Calculated properties

MgTiPt2 in I4/mmm by r2SCAN => unit cell volume (Z = 2) 123.0 Å³